Simulation summary

r2SCAN+rVV10 predicts that CdNa2Rb2P2 in R-3m, No. 166 has a unit-cell volume (hexagonal axes, Z = 3) of 691.1 Å³.